compound, functional, remark, result
"Cmcm ZrSi2(021) on F-43m InP(110), fit 2", r2SCAN+rVV10, this method failed a lab check: work of separation, work of separation 1.19 J/m²
lead sulfide (100) (Fm-3m) on top of gallium antimonide (110) (F-43m), r2SCAN+rVV10, -, work of separation 0.496 J/m²; shortest distance across 2.40 Å
Cr₃C(001) (Pnma) on top of vanadium pentoxide (001) (P2₁/m), r2SCAN+rVV10, this method failed a lab check: work of separation, work of separation 3.62 J/m²
"lithium(110) (Im-3m) on top of Pd₂Ge(10-11) (P-62m), fit 4", r2SCAN+rVV10, -, work of separation 2.26 J/m²; shortest distance across 2.38 Å; contact potential -1.26 eV
germanium telluride (110) (Fm-3m) on top of bismuth stannate (110) (Fd-3m), r2SCAN+rVV10, -, work of separation 0.36 J/m²; shortest distance across 1.99 Å
barium magnesium tungstate (110) (Fm-3m) on top of indium antimonide (110) (F-43m), r2SCAN+rVV10, -, work of separation 0.58 J/m²; shortest distance across 2.05 Å; interface dipole -0.82 eV
SmRh(100) (Pm-3m) on top of scandium nitride (100) (Fm-3m), r2SCAN+rVV10, this method failed a lab check: work of separation, work of separation 2.41 J/m²
titanium digermanide (111) (Fddd) on top of BiTi₈O₇(010) (Cmmm), r2SCAN+rVV10, -, work of separation 1.52 J/m²; shortest distance across 2.53 Å; contact potential 1.24 eV